Computed values

| formula | space group | case | method | remark | result |
|---|---|---|---|---|---|
| α-Ta2C | P-3m1 | at 3 GPa | PET-OMAD-S (machine-learned potential) | without LO-TO splitting | top optical phonon 675 cm-1 |
| TlAg4Te4 | No. 12 | - | r²SCAN+rVV10 | - | net moment 0.0 μB/atom |
| CeIr2Sn2 | No. 129 | - | r2SCAN meta-GGA | - | density 11.71 g/cm³; cohesive energy 5.58 eV/atom; states at Fermi level 0.56 per eV per atom |
| KNiFeF6 | No. 99 | - | r²SCAN linear response, mean field | - | mean-field Néel temperature by linear response 485 K |
| Ti2Pd2Al | No. 139 | - | r²SCAN+rVV10 | - | volume 15 Å³/atom |
| P3N3Br10 | No. 8 | - | r²SCAN+D4 | - | density 3.09 g/cm³; energy above competing phases 79 meV/atom |
| Pr2ScRhO6 | No. 14 | - | r2SCAN meta-GGA | 4f levels left out | computed band gap 2.1 eV |
| YScInN3 | No. 156 | - | mBJ | - | mean electron mass 0.58 m_e |